First-principles data

Cu2ZnSnTe2Se2 in C2 by r²SCAN+rVV10 → unit cell volume (16 atoms) 406.7 Å³
MgHg4Te5 in I-4 by HSE06+D3 → unit cell volume 662.6 Å³, number of atoms in the cell 20
TaAu3 in P4/nmm, No. 129 by r2SCAN → unit cell volume (8 atoms) 140.6 Å³
In2PAs in Cm, No. 8 by r2SCAN → unit cell volume 433.3 Å³, number of atoms in the cell 16, volume per atom 27.08 Å³
SrZn2P in I-4m2 by PBEsol → unit cell volume 169.2 Å³, number of atoms in the cell 8
WMoS4 in Pnma, No. 62 by r2SCAN → unit cell volume 462.2 Å³, number of formula units Z 4
Pt2Al3 in P-3m1, No. 164 by r2SCAN → unit cell volume 79.60 Å³, number of formula units Z 1
Fe2AlB2 in Cmmm by PBEsol → unit cell volume (10 atoms) 88.97 Å³
CaYRh2 in Cmmm, No. 65 by PBEsol → unit cell volume (Z = 2) 154.2 Å³, volume per atom 19.28 Å³
NiAs-type CrSb in P63/mmc, No. 194 by PBEsol → unit cell volume 78.43 Å³, number of formula units Z 2
In4GeSb2Te in I-42m by r²SCAN+rVV10+SOC → unit cell volume 535.4 Å³, number of atoms in the cell 16
Be2PN3 in Cmc21 by r²SCAN+rVV10 → unit cell volume 186.7 Å³, number of atoms in the cell 24